Calculated properties

rhombohedral Ca4IrO6 [R-3c] by r2SCAN meta-GGA => total spin moment (SOC included) 0.87 μB per formula unit
Pr3AsS5Cl2 [Cc] by r2SCAN meta-GGA => V_zz at the As nucleus -17.0 ×10²¹ V/m², (V_xx − V_yy)/V_zz at the As site 0.07, absolute value of the nuclear quadrupole coupling constant of arsenic 128 MHz, highest zero-field quadrupole resonance frequency of the As nuclei 64.2 MHz
YRh4Sn3 [R-3m] by r2SCAN meta-GGA => occupation n_4d per Y atom 2.0, normalized first moment of the occupied Y 4d projected density of states about E_F -2.96 eV, occupation n_4d per Rh atom 8.5, normalized first moment of the occupied Rh 4d projected density of states about E_F -2.68 eV, occupation n_5s per Sn atom 1.3, normalized first moment of the occupied Sn 5s projected density of states about E_F -8.62 eV
Sc2FeIn [P4/mmm] by r2SCAN meta-GGA => lowest ω_opt(Γ) (< 0 if imaginary) 120.8 1/cm, reflectance R at λ = 589 nm 47.79 %, refractive index at 589 nm 3.408, imaginary part of the refractive index at 589 nm 2.584, refractive index at 193 nm 0.922, imaginary part of the refractive index at 193 nm 2.046